Computed values

We ran PET-OMat-S (machine-learned potential) on ZnSb2 in I4122 and found that its lowest optical-branch frequency at the BZ center (negative for an imaginary mode) is 43.51 cm-1. When Sc2RuIn in P4/mmm, no. 123 is calculated with r2SCAN, the a-axis resistivity at 300 K is 18 μΩ-cm and the resistivity ρc at T = 300 K is 8.9 μΩ-cm. When N on O's site in Al2GeO4F2 in Pnma (site 4c at 0.25 0.25 0.96) is calculated with r²SCAN with HSE06 band edges (remark: further charges may be stable), the E_ZPL (hole capture, initial charge -1) is 3.36 eV, the reorganization energy for hole capture by the q = -1 defect is 1.34 eV, the average vibrational quantum for hole capture by a center of charge -1 is 74 meV, the lower-bound estimate of the Huang–Rhys parameter S for hole trapping in charge state -1 is 18.2, the classical barrier height Eb for nonradiative h⁺ capture at q = -1 is 0.76 eV and the emission peak energy for radiative hole capture in charge state -1 is 2.02 eV. When hole carriers in In2O3 in Pbcn, no. 60 is calculated with r²SCAN+SOC (remark: The undoped crystal's own electrons and holes change the coefficient by 10 μV/K or more up to 10¹⁸ per cm³ at 900 K, and the second set's often at heavier doping and lower temperature too. Those values hang on the gap, and on giving electrons and holes the same relaxation time. r2SCAN usually makes a gap too narrow. HSE06 gives these bands a gap of 2.48 eV; The holes are so heavy that they may hop rather than move in bands, which the calculation assumes), the Seebeck coefficient S at T = 300 K and doping concentration 1e+18 cm⁻³ is 818 μV/K, the Seebeck coefficient S at T = 300 K and doping concentration 1e+19 cm⁻³ is 620 μV/K, the Seebeck coefficient S at T = 300 K and doping concentration 1e+20 cm⁻³ is 423 μV/K and the Seebeck coefficient S at T = 300 K and doping concentration 1e+21 cm⁻³ is 235 μV/K. When Sc6CP2Se3 in C2/m, no. 12 is calculated with r2SCAN, the per-atom electron population of the occupied Sc(3d) states is 1.8, the occupied Sc 3d band centre relative to EF is -3.28 eV, the per-atom electron population of the occupied C(2p) states is 3.5, the occupied C 2p band centre relative to EF is -2.48 eV, the per-atom electron population of the occupied P(3p) states is 4.1 and the occupied P 3p band centre relative to EF is -3.44 eV. We ran r2SCAN on Ba6Y2W3O18 in R-3m (at 300 K) and found that its κ_lat is 1.9 W/m-K, its isotopically pure lattice thermal conductivity is 1.9 W/m-K, its lattice thermal conductivity at a grain size of 100 nm is 1.7 W/m-K, its lattice contribution to the thermal diffusivity is 0.85 mm²/s, its isochoric heat capacity Cv is 2.27 MJ/(m³ K) and its heat-capacity-weighted mean anharmonic linewidth relative to frequency (%) is 3.0. When Fr5Br2I3 in C2/m, no. 12 is calculated with PBEsol, the Hill shear modulus is 4.56 GPa, the Young's modulus (Voigt–Reuss–Hill average) is 11.96 GPa, the Voigt-Reuss-Hill Poisson ratio ν_VRH is 0.310, the aggregate compressional wave velocity VP is 1.819 km s⁻¹ and the polycrystalline transverse sound velocity is 0.954 km s⁻¹. When a (0 0 1) slab of Y2O2(O2) in C2/m, no. 12 (terminated by O over Y, from the bulk band edges) is calculated with HSE06, the valence band maximum below the vacuum level is 6.59 eV. When Sr2Ga2O5 in Pbca, no. 61 is calculated with r2SCAN, the Sr RMS displacement per axis at 298 K is 0.087 Å, the Ga RMS displacement per axis at 298 K is 0.074 Å and the O RMS displacement per axis at 298 K is 0.094 Å. When RbLaS2 in R-3m, no. 166 is calculated with r2SCAN, the harmonic mean of the directional hole effective masses is 0.833 m_0. We ran HSE06 on C14H16N2S in P-1 and found that its computed bandgap is 4.04 eV. When interstitial H in Ba2TiS4 in Pnma is calculated with DD-RSH-CAM, the donor level (0/+1) above Ev is 2.13 eV, the donor level (0/+1) below Ec is 1.45 eV and the acceptor level (−1/0) above Ev is 2.59 eV. We ran LDA on WPS5 in C2/c and found that its DOS near EF (about ±0.4 eV) is 0.357 states/eV per atom. We ran r²SCAN+U on FeV6Sb3O24 in R3 and found that its per-atom electron population of the occupied Sb(5p) states is 1.0, its normalized first moment of the occupied Sb 5p projected density of states about the VBM is -4.90 eV, its per-atom electron population of the occupied O(2p) states is 4.9 and its normalized first moment of the occupied O 2p projected density of states about the VBM is -2.10 eV. We ran PBEsol on Mg2ScNbO6 in C2/m, no. 12 and found that its polycrystalline transverse sound velocity is 4.589 km s⁻¹ and its θD from the mean sound velocity is 683.2 K. When BaAsSe2F in P-1, no. 2 is calculated with r²SCAN+rVV10, the bulk/shear modulus ratio is 1.78, the P-wave velocity VP is 2.94 km s⁻¹, the S-wave velocity VS is 1.67 km s⁻¹, the mean sound speed is 1.85 km s⁻¹, the Debye temperature is 186 K and the lower limit of lattice thermal conductivity is 0.40 W/m-K. When ScCuPb in P6_3mc, no. 186 is calculated with r2SCAN, the mean formation energy of a set of vacancies is 1.02 eV. When KAmSe4 in P4/nbm, no. 125 is calculated with r²SCAN+rVV10, the formation enthalpy is -1.21 eV atom⁻¹. We ran r2SCAN on Y6IrSe5 in C2/m and found that its reflectance (λ = 450 nm) is 25 %, its reflectance (λ = 550 nm) is 24 %, its reflectance (λ = 633 nm) is 31 % and its reflectance (λ = 650 nm) is 33 %. We ran r²SCAN+U on FeCr2Ti3(PO4)6 in P1 and found that its 44 component of the elastic stiffness tensor in Voigt notation is 57.2 GPa, its 55 component of the elastic stiffness tensor in Voigt notation is 53.3 GPa, its 66 component of the elastic stiffness tensor in Voigt notation is 54.7 GPa, its 14 component of the elastic stiffness tensor in Voigt notation is -2.3 GPa, its 15 component of the elastic stiffness tensor in Voigt notation is 12.8 GPa and its 16 component of the elastic stiffness tensor in Voigt notation is -1.8 GPa. We ran r2SCAN on Hf5Al3N (0001) in P6_3/mcm, no. 193 (terminated by Hf2N over Hf3Al3 and, on the other side, terminated by Hf3Al3 over Hf2N) and found that its mean surface energy γ is 2.24 J/m2 and its azimuthally averaged mean surface stress (tensile > 0) is 0.9 N/m. We ran phonons at Γ and the response to a field (r²SCAN) on Zn2SeS in P-4m2, no. 115 and found that its AMSET input static dielectric constant ε0 is 9.0 and its polar phonon effective energy ħω_eff is 36 meV. We ran r2SCAN on Zr3CrCo8 in R3m and found that its average Zr Bader charge is 1.45 e, its average Cr Bader charge is 0.47 e and its average Co Bader charge is -0.60 e. When Re replacing W (Re_W) in 2H-WSe2 in P6_3/mmc, no. 194 (in the growth limit that most favours this defect) is calculated with r²SCAN+rVV10 with HSE06 band edges, the formation energy with the Fermi level at midgap is 0.74 eV. We ran r²SCAN+rVV10 on K3LiCe3S8 in R-3m, no. 166 and found that its computed bandgap is 1.04 eV. When BeCdSn2P4 (1 2 3) in I-4, no. 82 is calculated with r²SCAN+rVV10 (remark: may be polar), the γ_surf is 1.00 J/m2. We ran PBEsol on Ti2MoAlN2 in Imm2, no. 44 (at 8 GPa) and found that its lowest optical-branch frequency at the BZ center (negative for an imaginary mode) is 157.4 cm-1. We ran r2SCAN on La2PdCuGe2 in P-6m2 and found that its Pd quadrupolar coupling constant CQ (absolute value) is 190 MHz, its highest pure quadrupole resonance frequency of palladium is 57.0 MHz, its Vzz(Cu) is 6.56 ×10²¹ V/m², its EFG asymmetry (Cu) is 0.00, its Cu quadrupolar coupling constant CQ (absolute value) is 34.9 MHz and its highest pure quadrupole resonance frequency of copper is 17.5 MHz. When the Mg-F pair (Mg_Ti–F_O) in anatase (TiO2) is calculated with HSE06 (remark: the host may rearrange around F_O–Mg_Ti(+1); shallow levels aren't counted), the highest stable q is 1 e. We ran r²SCAN with HSE06 band edges on N on O's site in K2NiF4-type Ca2SiO4 in I4/mmm (site 4c at 0 0.5 0) and found that its number of unpaired spins in charge state +1 is 2, its number of unpaired spins in charge state 0 is 1 and its number of unpaired spins in charge state -1 is 0.00. We ran r2SCAN on SrGa2O4 in P2_1/c, no. 14 (at a temperature of 600 K) and found that its frequency at 50% cumulative lattice thermal conductivity for 100 nm grains is 42 cm-1 and its frequency at 90% cumulative lattice thermal conductivity for 100 nm grains is 240 cm-1. When Ca2Ag2Al in Immm is calculated with r2SCAN, the DOS at EF is 0.39 per eV per atom.